Computed values

| compound | space group | method | density of electronic states at εF [per eV per atom] |
|---|---|---|---|
| trigonal Bi2Y3Sb | P-3m1 | r²SCAN+rVV10 | 0.12 |
| Pd5PtSb2 | Pbam | r²SCAN | 0.81 |
| hexagonal AuSc4SiC2 | P-6m2 | r²SCAN | 0.51 |
| orthorhombic Sn2CaSe4 | Cmcm | r²SCAN+rVV10 | 0.25 |
| cubic FeMnTiSb | F-43m | r²SCAN | 0.88 |
| AcPd4H6 | P1 | r²SCAN | 0.12 |
| Tl2U2ZrSe6 | C2/m | r²SCAN+rVV10 | 0.066 |
| Ba2Zn3Ga5 | P-4m2 | r²SCAN | 0.40 |
| monoclinic Pu2MnNa3Se6 | C2/m | r²SCAN+rVV10 | 0.29 |
| orthorhombic Ga7Mn5Sc | Imm2 | r²SCAN | 0.52 |
| rhombohedral AuPt2Ni | R-3m | r²SCAN | 0.53 |
| cubic Zr2AgSe4 | Fd-3m | r²SCAN+rVV10 | 0.56 |
| orthorhombic Zn3PdSr2 | Pmm2 | r²SCAN | 0.56 |
| monoclinic AlPt6Ba2Ge | C2/m | r²SCAN | 0.34 |
| tetragonal Al4ZnY5 | P4/mmm | r²SCAN | 0.40 |
| monoclinic RhLaCaGe2 | C2/m | r²SCAN | 0.54 |
| orthorhombic In2MgSc5 | Amm2 | r²SCAN | 0.75 |
| tetragonal ZnAu3Cu12 | P4/mmm | r²SCAN | 0.28 |
| Y6GeBi2Te3 | C2/m | r²SCAN+rVV10 | 0.33 |
| hexagonal AlAuHf4N2 | P-6m2 | r²SCAN | 0.31 |
| Ag4Au4Bi | I4/mmm | r²SCAN | 0.31 |
| MgAg2Zn | Imm2 | r²SCAN | 0.21 |
| tetragonal In2Zr9Sc | P4/mmm | r²SCAN | 1.04 |
| tetragonal Mo2VGe | P42/mmc | r²SCAN | 0.49 |
| monoclinic Sn3Au3Sb | P21/m | r²SCAN | 0.37 |
| Sc6AuAl3 | P21/m | r²SCAN | 0.65 |
| tetragonal PdCo2Ta | P4/mmm | r²SCAN | 0.25 |
| tetragonal PtSrGe3 | I4mm | r²SCAN | 0.30 |
| SrNi3P3 | Pm-3n | r²SCAN | 0.60 |
| MnIr2Al8 | Immm | r²SCAN | 0.15 |
| NdNi12B6 | Cmc21 | r²SCAN | 0.45 |
| orthorhombic Zn8Mg3Sr3 | Immm | r²SCAN | 0.43 |